CsBBr4 (Cmcm) by r²SCAN+rVV10 → first-order pressure coefficient of the electronic gap -71.5 meV/GPa, calculated derivative of the band gap with respect to ln V 0.63 eV, calculated change in the smallest direct energy gap per unit volumetric strain 0.63 eV, B 8.9 GPa
Sr3ScRu2O9 (P-3m1) by DFT (r2SCAN) → mean atomic volume 12.5 Å^3/atom
amorphous Co63Zr14Y12Fe11 by DFT (r2SCAN) (remark: a learned potential made the glass) → specific heat capacity in the harmonic approximation at 100 K 0.236 J/g·K, specific heat capacity in the harmonic approximation at 150 K 0.298 J/g·K, specific heat capacity in the harmonic approximation at 200 K 0.328 J/g·K, specific heat capacity in the harmonic approximation at 250 K 0.343 J/g·K, specific heat capacity in the harmonic approximation at 300 K 0.352 J/g·K, specific heat capacity in the harmonic approximation at 400 K 0.361 J/g·K
Na3CaMgCr3Si8O24 (P2) by r²SCAN+U → ΔE_hull 1 meV atom⁻¹, calculated density 3.51 g/cm^3